{"formula": "InNaSeS", "sg": "I212121, orthorhombic", "xc": "r²SCAN+rVV10", "EFG tensor eigenvalue Vzz for Na [×10²¹ V/m²]": 1.03, "EFG asymmetry (Na)": 0.61, "unsigned quadrupole coupling constant (QCC) of Na [MHz]": 2.58, "maximum sodium nuclear quadrupole resonance (NQR) frequency [MHz]": 1.37, "EFG tensor eigenvalue Vzz for In [×10²¹ V/m²]": 6.41, "EFG asymmetry (In)": 0.29}
{"formula": "Mo2NaK3O8", "sg": "C2/c, monoclinic", "xc": "r²SCAN", "upper limit of the phonon spectrum [cm⁻¹]": 937, "mean phonon frequency [cm⁻¹]": 311, "Debye temperature θD from the average phonon frequency [K]": 596, "width of the largest phonon bandgap [cm⁻¹]": 450, "vibrational zero-point energy [meV atom⁻¹]": 57.8, "specific heat capacity at constant volume cV (T = 298 K) [kJ/(kg K)]": 0.607}
{"formula": "Au4Pt2Ca", "sg": "I4/mmm, tetragonal", "case": "-2.4% uniaxial strain along [110]", "xc": "PET-OMat-S (machine-learned potential)", "ΔE vs. the undeformed cell [meV atom⁻¹]": 5.784, "uniaxial stress (tension positive) [GPa]": -4.131}
{"formula": "Cu2TeBr6", "sg": "R-3, rhombohedral", "case": "+1.2% uniaxial strain along [1-100]", "xc": "LDA", "theoretical direct gap Eg,dir [eV]": 1.385}
{"formula": "DyCsGeI6", "sg": "P312, trigonal", "xc": "HSE06", "remark": "4f levels left out", "theoretical smallest direct gap [eV]": 3.82, "theoretical band-gap energy (incl. SOC) [eV]": 3.62, "theoretical lowest direct bandgap including spin-orbit interaction [eV]": 3.62}
{"formula": "Cd2LiNaCl6", "sg": "R3, rhombohedral", "xc": "r²SCAN", "average atomic basin volume of sodium from Bader analysis [Å³]": 9.0, "average atomic basin volume of lithium from Bader analysis [Å³]": 3.8, "average atomic basin volume of cadmium from Bader analysis [Å³]": 16.2, "average atomic basin volume of chlorine from Bader analysis [Å³]": 30.8}
{"formula": "a-Te–O (33.3 at.% Te and 66.7 at.% O)", "case": "Ta(Te) center, mean over sites, Fermi level at the valence band's top, against bcc Ta and trigonal Te", "xc": "r²SCAN", "remark": "the same calculation in HSE06 failed its lab check; a learned potential made the glass", "E_form for charge state +1 [eV]": -7.79, "E_form for charge state 0 [eV]": -5.63, "E_form for charge state -1 [eV]": -3.84}
{"formula": "MnSbTe", "sg": "P3m1, trigonal", "case": "sheet, 3 layers", "xc": "rVV10", "cleavage energy Ecl [J/m2]": 0.78}
{"formula": "MoW2N5", "sg": "P63/mmc, hexagonal", "xc": "r²SCAN", "formation energy from the elements [eV atom⁻¹]": -0.25}
{"formula": "alpha-Sn", "sg": "Fd-3m", "xc": "vdW-DF-cx", "theoretical band gap [eV]": 0.00, "observed": "band gap = 0.0 eV (α, 300 K)"}
{"formula": "RhNi3Y2As4", "sg": "P-4m2, tetragonal", "xc": "r²SCAN", "n(As 4s) per atom summed over filled states": 1.6, "centre of gravity of the occupied As 4s states with respect to the Fermi energy [eV]": -12.16, "n(As 4p) per atom summed over filled states": 3.7, "centre of gravity of the occupied As 4p states with respect to the Fermi energy [eV]": -4.65}
{"formula": "Ag5AuCu2", "sg": "I4/mmm", "xc": "EAM (force field)", "lowest optical phonon frequency at Γ (imaginary shown as negative) [cm⁻¹]": 50.00}
{"formula": "InZnMg2", "sg": "Cmmm, orthorhombic", "xc": "PET-OMat-S (machine-learned potential)", "formation energy from the elements [eV atom⁻¹]": -0.05}
{"formula": "Mg2AgCs3Br8", "sg": "P-3m1, trigonal", "xc": "r²SCAN+rVV10", "theoretical band gap [eV]": 3.68}
{"formula": "NiV4Ba5O15", "sg": "Cmmm, orthorhombic", "xc": "PBE+U", "formation energy from the elements [eV atom⁻¹]": -2.72}
{"formula": "C9H16O5", "sg": "P21, monoclinic", "xc": "r²SCAN+rVV10", "electron DOS mass mde [m0]": 3.1, "effective density of states in the conduction band at 300 K [cm^-3]": 1.4e+20, "energy separation to the next conduction band [eV]": 0.21, "hole effective mass mp* [m0]": 17, "hole density-of-states effective mass [m0]": 16, "hole effective density of states (Nv) at 300 K [cm^-3]": 1.6e+21}
{"formula": "W2CaBaO8", "sg": "I-4, tetragonal", "xc": "r²SCAN", "static k value": 10.8}
{"formula": "a-Ge0.31Te0.69", "xc": "r²SCAN+rVV10", "remark": "a learned potential made the glass", "harmonic cV at 500 K [kJ/(kg K)]": 0.223, "harmonic cV at 600 K [kJ/(kg K)]": 0.224}
{"formula": "InCu2PdSc4", "sg": "R-3m, rhombohedral", "xc": "r²SCAN", "reflectance (λ = 450 nm) [%]": 39, "reflectance (λ = 550 nm) [%]": 41, "reflectance (λ = 633 nm) [%]": 43, "reflectance (λ = 650 nm) [%]": 44}
{"formula": "ZrSc8N6", "sg": "R-3, rhombohedral", "xc": "r²SCAN", "PDOS(EF) of scandium 3d orbitals per eV per atom of Sc": 0.47, "PDOS(EF) of zirconium 4d orbitals per eV per atom of Zr": 0.70, "PDOS(EF) of nitrogen 2p orbitals per eV per atom of N": 0.037}
{"formula": "Sn2NbTi3C2", "sg": "P3m1, trigonal", "xc": "r²SCAN", "distance between the nearest titanium and carbon atoms [Å]": 2.13, "distance between the nearest niobium and carbon atoms [Å]": 2.22, "distance between the nearest titanium and tin atoms [Å]": 2.95}
{"formula": "Nb5Cu", "sg": "Cmmm", "xc": "PET-OMat-S (machine-learned potential)", "lowest optical phonon frequency at Γ (imaginary shown as negative) [cm⁻¹]": 103.1}
{"formula": "moissanite-6H (silicon carbide)", "case": "+3.6% shear strain between [11-20] and [1-100]", "xc": "HSE06", "electron effective mass m* [m0]": 0.47, "observed": "unstrained SiC (6H, P63mc): electron mass = 0.69 m_e"}
{"formula": "CoNi2CuN", "sg": "P4/mmm", "xc": "r²SCAN", "11 component of the elastic stiffness tensor in Voigt notation [GPa]": 384, "12 component of the elastic stiffness tensor in Voigt notation [GPa]": 129, "13 component of the elastic stiffness tensor in Voigt notation [GPa]": 125, "33 component of the elastic stiffness tensor in Voigt notation [GPa]": 404, "44 component of the elastic stiffness tensor in Voigt notation [GPa]": 71.1, "66 component of the elastic stiffness tensor in Voigt notation [GPa]": 36.8}